DFT results

crystal, space group, theory, result
monoclinic CrCu2Na2Se4, C2/m, r2SCAN, unit-cell volume 358.0 Å³; number of formula units Z 2; volume per atom 19.89 Å³
orthorhombic Tm2Te3, Fddd, r2SCAN+rVV10, unit-cell volume 2642 Å³; number of atoms in the cell 80; volume per atom 33.03 Å³
orthorhombic Y4AsP2Sb, Cmmm, PBEsol, unit-cell volume 384.4 Å³; number of formula units Z 2
InAlO3, R3m, PBE, unit-cell volume (hexagonal axes) 168.7 Å³; number of formula units Z 3
rhombohedral HfAs2S2, R-3m, r2SCAN+rVV10, "unit-cell volume (hexagonal axes, Z = 3) 360.2 Å³"
monoclinic WTa3Ge4Si4, Cm, r2SCAN, unit-cell volume 360.0 Å³; number of formula units Z 2; volume per atom 15.00 Å³
LiCoOSe, R3m, PBEsol, "unit-cell volume (hexagonal axes, Z = 3) 148.3 Å³"
stannite HgCu2GeS4, -, PET-MAD-S 1.6 (machine-learned potential), unit-cell volume 318.4 Å³; number of atoms in the cell 16; volume per atom 19.90 Å³
trigonal TlNO3, P31, r2SCAN, unit-cell volume (Z = 3) 226.3 Å³
orthorhombic Co3MoTi2Si3, Amm2, r2SCAN, unit-cell volume (Z = 2) 227.1 Å³
orthorhombic VInO4, -, PET-OMat-S (machine-learned potential), unit-cell volume 344.7 Å³; number of formula units Z 4
hexagonal GaInTe2, P-6m2, PBE+D3(BJ), unit-cell volume 259.5 Å³; number of formula units Z 2; volume per atom 32.43 Å³
orthorhombic Sr3TeO4I2, Amm2, r2SCAN, unit-cell volume 466.4 Å³; number of formula units Z 2; volume per atom 23.32 Å³
rhombohedral Zn4TeSe3, R-3m, PET-MAD-S 1.6+D3(BJ) (machine-learned potential), unit-cell volume (hexagonal axes) 1137 Å³; number of formula units Z 6
Ba3Mg2Cu2Sb4, P-3m1, PBEsol, unit-cell volume 324.9 Å³; number of atoms in the cell 11
Cr3S4-type Co3Se4, -, LDA, unit-cell volume (14 atoms) 208.0 Å³
tetragonal Al3Ru, P42/mnm, PET-OMAD-S (machine-learned potential), unit-cell volume 273.3 Å³; number of formula units Z 4
cubic ScCu3Te4, P-43m, r2SCAN+rVV10, unit-cell volume 202.2 Å³; number of atoms in the cell 8
orthorhombic NiPdGe2, Pmc21, PET-OMat-S (machine-learned potential), unit-cell volume (8 atoms) 120.9 Å³
hexagonal TiB2, -, AM05, unit-cell volume 25.09 Å³; number of formula units Z 1; volume per atom 8.364 Å³
tetragonal AlCd2LiTe4, I-42m, r2SCAN, unit-cell volume 520.6 Å³; number of atoms in the cell 16
AlAs, -, GFN1-xTB (tight binding), unit-cell volume (Z = 4) 173.6 Å³
SrCaMgCl6, P-31c, r2SCAN+rVV10, unit-cell volume (Z = 2) 482.2 Å³; volume per atom 26.79 Å³
tetragonal AgCuY2, P4/mmm, r2SCAN, unit-cell volume 89.56 Å³; number of atoms in the cell 4
Sc2TiN2, R-3m, PBEsol, unit-cell volume (hexagonal axes) 192.8 Å³; number of atoms in the cell 15; volume per atom 12.85 Å³
ScPtGa, P-6m2, mBEEF, unit-cell volume (3 atoms) 51.40 Å³
orthorhombic Mo5Al, Cmmm, EAM (force field), unit-cell volume 190.9 Å³; number of formula units Z 2
orthorhombic W2Nb, Fmmm, PET-MAD-S 1.6 (machine-learned potential), unit-cell volume (12 atoms) 199.4 Å³
orthorhombic GeSi3O8, Pmmm, vdW-DF-cx, unit-cell volume 101.0 Å³; number of formula units Z 1; volume per atom 8.414 Å³
InS, C2/m, PBE+D3(BJ), unit-cell volume (Z = 4) 184.0 Å³
cubic Pb2ScTaO6, Fm-3m, r2SCAN+rVV10, unit-cell volume 533.2 Å³; number of atoms in the cell 40; volume per atom 13.33 Å³
elpasolite LaNaCs2Cl6, -, HSE06, unit-cell volume (Z = 4) 1367 Å³